rhombohedral InAu3Mg4 (R-3m) was studied in DFT (PBEsol), where its energy of formation equals -0.47 eV/atom.
Within DFT (r2SCAN), triclinic Ni8GeSi7 (P-1) (at 300 K) is found to have a frequency below which heat is carried in 100 nm grains (50%) of 84 cm-1 and a frequency below which heat is carried in 100 nm grains (90%) of 155 cm-1.
Within DFT (r2SCAN), orthorhombic In2MgO4 (Imma) is found to have an electron Frohlich coupling of 1.09, an electron polaron binding of 75 meV, an electron polaron mass of 0.30 m_e, a hole Frohlich coupling of 3.51 and a hole polaron binding of 249 meV.
Within r²SCAN+rVV10, triclinic C10H14N2O4S (P-1) is found to have a mean Bader basin volume (C) of 8.1 Å³, a mean Bader basin volume (H) of 6.4 Å³, a mean Bader basin volume (O) of 15.8 Å³, a mean Bader basin volume (N) of 14.8 Å³ and a mean Bader basin volume (S) of 22.2 Å³.
Within r²SCAN+rVV10, monoclinic NiPSe3 (C2/m) (at 600 K) is found to have a lattice thermal conductivity of 3.7 W/(m K), an isotopically pure lattice thermal conductivity of 3.7 W/(m K), a lattice thermal conductivity in 100 nm grains of 2.7 W/(m K), a lattice thermal diffusivity of 2.0 mm²/s, an isochoric heat capacity of 1.88 MJ/(m³ K) and a heat capacity weighted anharmonic linewidth percent of frequency of 3.0.
rhombohedral MnMgTe2 (R3m) was studied in r²SCAN+SOC, where its magnetic anisotropy constant equals 0.013 MJ/m³ and its magnetic anisotropy energy equals 0.011 meV per magnetic atom.
Within DFT (r2SCAN), tetragonal Zn12Ba (I4/mmm) is found to have a unscreened plasma energy of free electrons of 5.30 eV, a least unscreened plasma energy over polarisations of 4.45 eV, a lowest plasmon of 11.33 eV, a plasmonic quality −ε1/ε2 at 633 nm of 0.59, a sunlight absorbed by an opaque piece of 24 % and a daylight through a 10 nm film of 11 %.
Substitutional magnesium on the lanthanum site (Mg_La) in tetragonal In2La2BaO7 (P4_2/mnm) was studied in r²SCAN with HSE06 band edges (remark: further charges may be stable), where its zero phonon line (electron capture at charge 0) equals 3.43 eV, its relaxation energy (electron capture at charge 0) equals 1.12 eV, its mean phonon energy (electron capture at charge 0) equals 44 meV, its lower bound on the Huang Rhys factor (electron capture at charge 0) equals 25.3, its classical barrier to nonradiative capture (electron capture at charge 0) equals 1.20 eV and its emission peak if radiative (electron capture at charge 0) equals 2.31 eV.